First-principles data

tetragonal In₃Ni₁₂Ta (P4/mmm) / DFT (r2SCAN) / density of states at the Fermi level with spin-orbit coupling: 0.54 per eV per atom
monoclinic Bi₅Ga₂Ba₅ (C2/m) / r²SCAN+rVV10 / density of states at the Fermi level with spin-orbit coupling: 0.41 per eV per atom
cubic SnCuPd₂ (Fm-3m) / DFT (r2SCAN) / density of states at the Fermi level with spin-orbit coupling: 0.36 per eV per atom
rhombohedral Pa₃NaK₄Se₈ (R-3m) / r²SCAN+rVV10 / density of states at the Fermi level with spin-orbit coupling: 0.45 per eV per atom
SrIr2Zn9 (I41/amd) / DFT (r2SCAN) / density of states at the Fermi level with spin-orbit coupling: 0.40 per eV per atom
orthorhombic SnInAgZr (Pmmm) / DFT (r2SCAN) / density of states at the Fermi level with spin-orbit coupling: 0.35 per eV per atom
orthorhombic Ga₃AuCa₂ (Pmm2) / DFT (r2SCAN) / density of states at the Fermi level with spin-orbit coupling: 0.37 per eV per atom
Cs2PdICl6 (I4/mmm) / r²SCAN+rVV10 / density of states at the Fermi level with spin-orbit coupling: 0.23 per eV per atom
orthorhombic GaPt₆Mg₅ (Immm) / DFT (r2SCAN) / density of states at the Fermi level with spin-orbit coupling: 0.20 per eV per atom
hexagonal PtPdMg₄Si₂ (P-6m2) / DFT (r2SCAN) / density of states at the Fermi level with spin-orbit coupling: 0.24 per eV per atom
orthorhombic PtCaSr₂ (Cmcm) / r²SCAN+rVV10 / density of states at the Fermi level with spin-orbit coupling: 0.39 per eV per atom
rhombohedral U₃CeNa₃Se₈ (R-3m) / r²SCAN+rVV10 / density of states at the Fermi level with spin-orbit coupling: 0.45 per eV per atom
hexagonal SnTiNi₂ (P6₃/mmc) / DFT (r2SCAN) / density of states at the Fermi level with spin-orbit coupling: 0.79 per eV per atom
orthorhombic ReCe₂C₂ (Pnma) / DFT (r2SCAN) / density of states at the Fermi level with spin-orbit coupling: 0.99 per eV per atom
Sr2Ni3AuSb4 (P-4m2) / DFT (r2SCAN) / density of states at the Fermi level with spin-orbit coupling: 0.44 per eV per atom
orthorhombic Pt₃Pd₄Zr (Immm) / DFT (r2SCAN) / density of states at the Fermi level with spin-orbit coupling: 0.68 per eV per atom
VMoTeSe3 (P3m1) / r²SCAN+rVV10 / density of states at the Fermi level with spin-orbit coupling: 0.12 per eV per atom
orthorhombic PtIrRhNb (Pmmm) / DFT (r2SCAN) / density of states at the Fermi level with spin-orbit coupling: 0.65 per eV per atom / E_coh with spin-orbit coupling: 6.42 eV/atom
orthorhombic Ga₂PtHf (Cmcm) / DFT (r2SCAN) / density of states at the Fermi level with spin-orbit coupling: 0.30 per eV per atom
monoclinic Th₂C₂Se (C2/c) / DFT (r2SCAN) / density of states at the Fermi level with spin-orbit coupling: 0.30 per eV per atom
tetragonal In₂Ni₉Ta (P4/mmm) / DFT (r2SCAN) / density of states at the Fermi level with spin-orbit coupling: 0.55 per eV per atom
hexagonal SnHf₃N₂ (P6₃/mmc) / DFT (r2SCAN) / density of states at the Fermi level with spin-orbit coupling: 0.25 per eV per atom
triclinic Hg₂BaLiF₈ (P-1) / DFT (r2SCAN) / density of states at the Fermi level with spin-orbit coupling: 0.37 per eV per atom
cubic GaAuMg (F-43m) / DFT (r2SCAN) / density of states at the Fermi level with spin-orbit coupling: 0.38 per eV per atom